* tetragonal SrCd2Ga2 (I4/mmm, #139): r2SCAN meta-GGA bulk modulus 53 GPa
* KBaFeRu3As4 (Pmm2): r2SCAN meta-GGA bulk modulus 55 GPa